When Ca4As2S (space group I-42d) is calculated with GW (G0W0 from r²SCAN), the calculated direct gap E_g^dir is 2.96 eV, the quasiparticle renormalization factor Z at the VBM is 0.77, the quasi-particle pole strength at the conduction band bottom is 0.78, the bandgap calculated with spin–orbit coupling (SOC) is 2.90 eV and the calculated smallest direct gap including spin–orbit coupling (SOC) is 2.90 eV.
When Ag2RbAsO4 (space group I-42m) is calculated with HSE06, the calculated direct gap E_g^dir is 2.83 eV.
We ran HSE06 on MoLi3Cl6 (space group P-31c) and found that its calculated direct gap E_g^dir is 4.06 eV.
We ran HSE06 on SnCdCu2Te2S2 (space group C2) and found that its calculated direct gap E_g^dir is 0.91 eV and its bandgap calculated with spin–orbit coupling (SOC) is 0.80 eV.